Computed values

Q: What does r²SCAN give for Zr4TiCo (space group P4/mcc)?
A: The resistivity times mean free path along worst axis is 28.0 ×10⁻¹⁶ Ω m².